Calculated properties

When Ag₂O₃ (Fdd2) is calculated with r²SCAN (remark: without LO-TO splitting), the highest-frequency Γ mode without LO–TO splitting is 578 cm-1.